[LDA] barium oxide (BaO) [P4/nmm]: unit cell volume = 76.70 Å³, number of atoms in the cell = 4
[PET-OMAD-S+D3(BJ) (machine-learned potential)] SiS2-type BeBr2: unit cell volume (Z = 4) = 292.5 Å³
[r²SCAN+D3] hexagonal perovskite Ba5Ta4O15: cell volume V = 341.8 Å³, number of formula units Z = 1
[r²SCAN+SOC] rock-salt YTe: unit cell volume (Z = 4) = 234.2 Å³
[r²SCAN] NbPdCu2 [Pmmn]: unit cell volume = 111.4 Å³, number of atoms in the cell = 8
[SevenNet-l3i5 (machine-learned potential)] Ru2BC [P-6m2]: unit cell volume = 164.4 Å³, number of atoms in the cell = 16
[PBEsol] WVN2 [P-6m2]: cell volume = 37.17 Å³, number of formula units Z = 1, volume per atom = 9.293 Å³
[r²SCAN+rVV10] yttrium iron carbide (Y2FeC4) [Ibam]: unit cell volume = 357.6 Å³, number of atoms in the cell = 28
[SevenNet-l3i5 (machine-learned potential)] Cu4Cd2SiGeS8 [Amm2]: cell volume V = 637.1 Å³, number of formula units Z = 2
[PBEsol] Ga3AlAsSb3 [Pmm2]: volume of the conventional unit cell (8 atoms) = 216.4 Å³
[r²SCAN] tungsten boride (W3B2) [Cmmm]: cell volume V = 114.7 Å³, number of formula units Z = 2, volume per atom = 11.47 Å³
[r²SCAN+D4] GeSb2Se4 [R3m]: conventional cell volume (hexagonal axes) = 548.9 Å³, number of formula units Z = 3
[PET-MAD-S 1.6 (machine-learned potential)] Si2GeSn [P-6m2]: unit cell volume = 194.0 Å³, number of atoms in the cell = 8
[r²SCAN+rVV10] CaCdZn10 intermetallic [P6/mmm]: cell volume = 198.6 Å³, number of atoms in the cell = 12
[PBEsol] PtZnSn intermetallic [F-43m]: volume of the unit cell = 231.4 Å³, number of atoms in the cell = 12, volume per atom = 19.28 Å³
[vdW-DF-cx] mercury scandium gold silicide (HgScAu2Si2) [P-6m2]: cell volume = 108.6 Å³, number of atoms in the cell = 6